Simulation summary

formula & symmetry & case & functional & r2SCAN BTE mode-averaged phonon linewidth normalized by frequency at room temperature [%] \\
\hline
Li2NiSnO4 & P2/m & temperature: 300, grain: 20 & Boltzmann equation in r²SCAN & 9.73 \\
AsCsK & P4/mbm, no. 127 & - & Boltzmann equation in r²SCAN+rVV10 & 7.57 \\